At the r2SCAN+rVV10 level, manganochromite (Cr₂MnO₄) shows a unit cell volume (Z = 8) of 590.8 Å³.
According to SevenNet-l3i5 (machine-learned potential), TaScO₄ (Cmc2₁) has a unit cell volume (24 atoms) of 314.4 Å³.